CrB-type ScSi (wavelength: 250, thickness: 10) was studied in PBEsol, where its CIELAB yellow-blue coordinate b* equals -2, its chroma C* equals 3, its α_sol (flat surface) equals 50 %, its light transmittance τv of a layer of thickness 10 nm under daylight illumination equals 26 %, its width of the photon-energy interval showing hyperbolic behaviour equals 0.38 eV and its difference in %R between polarizations (λ = 250 nm) equals 7 points.
Ca3NdCu2Al2O10 (P21) (wavelength: 555, thickness: 200) was studied in r2SCAN, where its CIELAB yellow-blue coordinate b* equals 5, its chroma C* equals 18, its α_sol (flat surface) equals 79 %, its light transmittance τv of a layer of thickness 200 nm under daylight illumination equals 12 %, its width of the photon-energy interval showing hyperbolic behaviour equals 0.29 eV and its difference in %R between polarizations (λ = 555 nm) equals 2 points.